Co5GaAl2B2 (No. 127) by r²SCAN -> unit cell volume (Z = 2) 200.8 Å³